{"compound": "monoclinic Rb₃BS₃", "space_group": "P2₁/c", "method": "r2SCAN+rVV10", "rms displacement of S along the a axis at 298 K [Å]": 0.165, "rms displacement of S along the b axis at 298 K [Å]": 0.160, "root-mean-square displacement of sulfur along the c axis at 298 K [Å]": 0.144}
{"compound": "tetragonal WPt₃Cu₂", "space_group": "P4/mmm", "method": "r2SCAN", "NN Pt–Cu separation [Å]": 2.61, "NN W–Pt separation [Å]": 2.74}